With r²SCAN+D3(BJ), we obtain for germanium carbide (space group P42/mnm) a volume of the conventional unit cell of 99.64 Å³, a number of atoms in the cell of 8 and a volume per atom of 12.46 Å³.
With DFT-r2SCAN, we obtain for ZnMg3S3Te (space group Pm) a volume of the conventional unit cell of 193.7 Å³ and a number of formula units Z of 1.
Calculations on Hf3InN (space group Cmcm) with DFT-PBEsol yield a volume of the conventional unit cell (20 atoms) of 347.0 Å³.
Calculations on Hf3Si2 (space group P4/mbm) with DFT-HSE06 yield a volume of the conventional unit cell (10 atoms) of 180.7 Å³.